Simulation summary

titanium monosilicide (210) (Pnma)/lead selenide (100) (Fm-3m)
functional: r2SCAN+rVV10
minimum distance across the interface d_min: 2.40 Å

SrGa4 (112) (I4/mmm)/indium arsenide (100) (F-43m)
functional: r2SCAN+rVV10
minimum distance across the interface d_min: 2.46 Å
interface dipole barrier: -1.44 eV